Computed values

- C5H9N9O2S [P-1]: r2SCAN+rVV10 C 2p orbital occupancy per atom 2.7, centroid of the occupied C 2p PDOS (E_VBM = 0) -5.31 eV, H 1s orbital occupancy per atom 0.6, centroid of the occupied H 1s PDOS (E_VBM = 0) -5.89 eV, O 2p orbital occupancy per atom 4.6, centroid of the occupied O 2p PDOS (E_VBM = 0) -3.88 eV
- CsS2Tm [R-3m, no. 166], Mg_Tm defect: r2SCAN+rVV10 with HSE06 band edges 0–0 transition energy for electron capture starting from charge state 0 2.41 eV, structural relaxation energy after a defect of charge 0 captures an electron 0.79 eV, average phonon energy ⟨ħω⟩ for electron trapping at a defect of charge 0 26 meV, lower bound to the Huang-Rhys S factor for electron capture at a centre in charge state 0 30.6, classical NMP barrier (e⁻ capture, initial charge state 0) 0.83 eV, free-to-bound emission peak (radiative electron capture, initial q = 0) 1.62 eV
- yttrium dioxycarbonate (Y2O2(CO3)) [C2/c, no. 15]: r²SCAN Y 4d orbital occupancy per atom 1.2, centroid of the occupied Y 4d PDOS (E_VBM = 0) -2.23 eV, C 2p orbital occupancy per atom 1.4, centroid of the occupied C 2p PDOS (E_VBM = 0) -6.36 eV, O 2p orbital occupancy per atom 4.8, centroid of the occupied O 2p PDOS (E_VBM = 0) -2.35 eV
- F6Rb3W [P4/mnc, no. 128]: r2SCAN+U m(W) 1.51 μB